Computed values

Crystal  Space group  System  Theory  Remark  Result
CaAuZn2Sn  I4mm  on the lattice of CaAuZn2Ge  optB88-vdW  -  density of states within about 0.2 eV of the Fermi level 0.394 states/eV per atom
RbKCd2P2  P-3m1  at 300 K  r2SCAN+rVV10  -  median free path (heat carriers) 12 nm; median speed (heat carriers) 1.9 km/s; median lifetime (heat carriers) 7.1 ps
CaSc₂MoO₆  P1  -  r2SCAN+U  -  largest spin moment within a sphere 1.10 μB
BaGa₄O₇  C2/c  -  r2SCAN  -  electron Frohlich coupling 2.25; electron polaron binding 113 meV; electron polaron mass 0.58 m_e; hole Frohlich coupling 8.78; mean longitudinal polar phonon 49 meV
Pb(BF₄)₂  C2/m  -  HSE06  -  calculated band gap 7.54 eV
La₃PdSn₃Ge₂  P6̄2m  -  HSE06  doubtful: it includes the strain energy of another functional's geometry  formation energy -0.85 eV per atom
Cu6SnWSe8  F-43m  -  r2SCAN  -  mean on site force constant (Cu) 77 N/m; mean on site force constant (Sn) 177 N/m; mean on site force constant (W) 381 N/m; mean on site force constant (Se) 146 N/m
Sc2GaTiO5  Cm  -  r2SCAN+U  -  volume 13.3 Å³ per atom